{"formula": "Zr2Co3Cu", "sg": "P6_3/mmc", "xc": "r2SCAN meta-GGA", "volume per atom [Å^3/atom]": 14.3}